Calculated properties

| compound | theory | cell volume (4 atoms) [Å³] |
|---|---|---|
| L12 Ni₃Pt | revPBE | 49.71 |